{"compound": "hexagonal Ti3FeCu2Al3", "space_group": "P-62m", "method": "r²SCAN", "field gradient Vzz (Cu) [×10²¹ V/m²]": -0.26, "field gradient's asymmetry (Cu)": 0.00, "quadrupole coupling size (Cu) [MHz]": 1.40, "highest NQR line (Cu) [MHz]": 0.702, "field gradient Vzz (Al) [×10²¹ V/m²]": -1.39, "field gradient's asymmetry (Al)": 0.54}
{"compound": "orthorhombic AcMg2Ag", "space_group": "Cmcm", "method": "r²SCAN", "field gradient Vzz (Ag) [×10²¹ V/m²]": 11.3, "field gradient's asymmetry (Ag)": 0.11}
{"compound": "cubic BaAl3Ge3", "space_group": "Pm-3n", "method": "r²SCAN", "field gradient Vzz (Ba) [×10²¹ V/m²]": 0.00, "field gradient Vzz (Al) [×10²¹ V/m²]": -1.31, "field gradient's asymmetry (Al)": 0.00, "quadrupole coupling size (Al) [MHz]": 4.64, "highest NQR line (Al) [MHz]": 1.39, "field gradient Vzz (Ge) [×10²¹ V/m²]": 3.73}
{"compound": "monoclinic TlYSiS4", "space_group": "P21/m", "method": "r2SCAN+rVV10", "field gradient Vzz (Tl) [×10²¹ V/m²]": 6.41, "field gradient's asymmetry (Tl)": 0.15, "field gradient Vzz (Y) [×10²¹ V/m²]": 6.63, "field gradient's asymmetry (Y)": 0.72, "field gradient Vzz (Si) [×10²¹ V/m²]": -1.06, "field gradient's asymmetry (Si)": 0.19}
{"compound": "Sr3Pt8Ge", "space_group": "R3m", "method": "r²SCAN", "field gradient Vzz (Ge) [×10²¹ V/m²]": -10.4, "field gradient's asymmetry (Ge)": 0.00, "quadrupole coupling size (Ge) [MHz]": 49.3, "highest NQR line (Ge) [MHz]": 8.22}
{"compound": "NaNpPd2P2", "space_group": "P-3m1", "method": "r²SCAN", "field gradient Vzz (Na) [×10²¹ V/m²]": -0.55, "field gradient's asymmetry (Na)": 0.00, "quadrupole coupling size (Na) [MHz]": 1.37, "highest NQR line (Na) [MHz]": 0.686}
{"compound": "orthorhombic CuInHfSe4", "space_group": "Imma", "method": "r²SCAN", "field gradient Vzz (Cu) [×10²¹ V/m²]": -1.45, "field gradient's asymmetry (Cu)": 0.79, "quadrupole coupling size (Cu) [MHz]": 7.70, "highest NQR line (Cu) [MHz]": 4.23, "field gradient Vzz (In) [×10²¹ V/m²]": 8.31, "field gradient's asymmetry (In)": 0.09}
{"compound": "CsNdP4O12", "space_group": "P21", "method": "r²SCAN", "field gradient Vzz (Cs) [×10²¹ V/m²]": -5.36, "field gradient's asymmetry (Cs)": 0.81, "quadrupole coupling size (Cs) [MHz]": 0.444, "highest NQR line (Cs) [MHz]": 0.088}